Q: What does r2SCAN with HSE06 band edges give for Ta$_\text{Mo}$ in Mo$_2$O$_{11}$P$_2$ in Pnma, No. 62 (4c lattice site at (0.25, 0.25, 0.48) in reduced coordinates) (remark: further charges may be stable)?
A: The number of unpaired electrons (q = +2) is 1, the number of unpaired electrons (q = 0) is 1 and the number of unpaired electrons (q = -1) is 0.00.

Q: What does r2SCAN give for Co$_8$ZrMg$_3$ in P3m1, No. 156?
A: The magnetic moment on the zirconium atom is -0.42 Bohr magnetons.

Q: What does r2SCAN give for Cu$_2$Pt$_3$Rh in P4/mmm, No. 123?
A: The absorptive part of the interband relative permittivity at 3 eV is 13 and the absorptive part of the interband relative permittivity at 5 eV is 4.8.

Q: What does QSGW with the vertex give for Mg2CdSe3 in Cc?
A: The vertex-corrected QSGW band gap is 3.79 eV and the minimum vertical gap E$_g$,dir at the vertex-corrected QSGW level is 3.79 eV.

Q: What does HSEsol give for potassium biselenite in P$\bar{1}$, No. 2?
A: The calculated min. direct gap is 5.864 eV.

Q: What does r2SCAN give for Al$_2$GeO$_6$H$_2$ in C2/c, No. 15?
A: The calculated dE_g^dir/d ln V is -6.49 eV and the bulk modulus B is 125 GPa.

Q: What does r2SCAN give for the MgScB$_4$(10$\bar{1}$3) surface in P6/mmm, No. 191?
A: The electron work function is 3.60 eV.

Task: estimate the r2SCAN and HSE06 result for CuK$_6$Si$_2$O$_8$ in P$\bar{1}$, No. 2.
Answer: ω$_{LO}$,max 993 cm⁻¹

Task: estimate the r2SCAN+rVV10 result for ThPb$_3$Na$_2$S$_6$ in C2/m, No. 12.
Answer: energy spacing of the two uppermost valence bands 0.29 eV

Q: What does r2SCAN give for Mg$_5$HgCdS$_7$ in R3m, No. 160?
A: The ΔH$_f$ is -1.33 eV/atom.

Task: estimate the r2SCAN result for Fe2NiPd6 in Fmmm.
Answer: magnetic moment on the iron atom 3.47 Bohr magnetons and magnetic moment on the nickel atom 0.91 Bohr magnetons

Q: What does r2SCAN+rVV10 with HSE06 band edges give for Pnna GeAsSe(001) on F-43m SiC(100)?
A: The hole barrier from the film into the substrate is 0.93 eV and the electron barrier from the substrate into the film is 0.98 eV.

Q: What does r2SCAN give for ordered ZnSiAs$_{0.5}$P$_{1.5}$ in C2, No. 5?
A: The calculated lowest direct bandgap is 1.49 eV.

Task: estimate the r2SCAN+rVV10 result for Ba$_{12}$CsO$_{12}$ in Fmmm, No. 69.
Answer: shear elastic modulus 14 GPa and Young's modulus 36 GPa

Task: estimate the r2SCAN+rVV10 with HSE06 band edges result for Te on Sb's site in YSbSe3 in P21/m (in the growth that favours it most).
Answer: formation energy in the +1 charge state with the Fermi level at the valence band maximum 0.36 eV, formation energy in the 0 charge state with the Fermi level at the valence band maximum 1.00 eV and formation energy in the -1 charge state with the Fermi level at the valence band maximum 1.66 eV

Task: estimate the r2SCAN result for the Sn$_\text{Si}$–Pt$_\text{Si}$ complex in diamond cubic elemental silicon.
Answer: (+2/+1) level relative to the valence band maximum -0.06 eV, (+1/0) level relative to the valence band maximum 0.25 eV and (0/-1) level relative to the valence band maximum 0.77 eV